Calculated properties

formula & space group & system & functional & remark & result \\
\hline
In$_{3}$BN$_{2}$P$_{2}$ & P-4m2, tetragonal & under biaxial strain of +1.5% in the (001) plane & r2SCAN & - & frequency of the lowest Γ-point optical mode (negative values denote imaginary frequencies) 75.08 cm⁻¹ \\
Hf4AuCuC2 & P-6m2 & - & MACE-MPA-0 (machine-learned potential) & - & frequency of the lowest Γ-point optical mode (negative values denote imaginary frequencies) 26.98 cm⁻¹ \\
Ti$_{3}$Ag$_{4}$ & I4/mmm, tetragonal & - & PBEsol & - & frequency of the lowest Γ-point optical mode (negative values denote imaginary frequencies) 86.29 cm⁻¹ \\
Mg$_{3}$CuS$_{3}$Se & Cm, monoclinic & - & r2SCAN & - & frequency of the lowest Γ-point optical mode (negative values denote imaginary frequencies) 65.84 cm⁻¹ \\
SrCr2C2 & I4/mmm & - & r2SCAN & - & frequency of the lowest Γ-point optical mode (negative values denote imaginary frequencies) 74.87 cm⁻¹ \\
BaCa$_{3}$Ge$_{8}$ & R32, rhombohedral & - & PET-MAD-S 1.6 (machine-learned potential) & - & frequency of the lowest Γ-point optical mode (negative values denote imaginary frequencies) -48.47 cm⁻¹ \\
MgHgS$_{2}$ & R-3m, rhombohedral & - & r²SCAN+D3(BJ) & - & frequency of the lowest Γ-point optical mode (negative values denote imaginary frequencies) 83.14 cm⁻¹; relative permittivity ε$_{r}$ (electronic contribution, averaged over directions) 5.440; directionally averaged long-wavelength refractive index 2.332; refractive index difference n$_{e}$ − n$_{o}$ 0.829 \\
Fr$_{2}$MoAgBr$_{6}$ & Fm-3m, cubic & - & optPBE-vdW & - & frequency of the lowest Γ-point optical mode (negative values denote imaginary frequencies) 26.59 cm⁻¹ \\
Rh$_{3}$CoGa$_{2}$ & P-3m1, trigonal & - & PBEsol & - & frequency of the lowest Γ-point optical mode (negative values denote imaginary frequencies) 129.2 cm⁻¹ \\
ScPt$_{5}$Al$_{2}$ & I4/mmm, tetragonal & - & HSE06 & - & frequency of the lowest Γ-point optical mode (negative values denote imaginary frequencies) 77.16 cm⁻¹ \\
WMo2O8 & P-3m1 & +3% biaxial strain in the (0001) plane & rVV10 & - & frequency of the lowest Γ-point optical mode (negative values denote imaginary frequencies) 71.11 cm⁻¹ \\
MgV2O6 & C2/m & +1.6% biaxial strain in the (001) plane, other dimensions held & PBEsol & doubtful: this method may have relaxed the cell to another structure than the given one & frequency of the lowest Γ-point optical mode (negative values denote imaginary frequencies) 75.59 cm⁻¹; relative permittivity ε$_{r}$ (electronic contribution, averaged over directions) 4.032 \\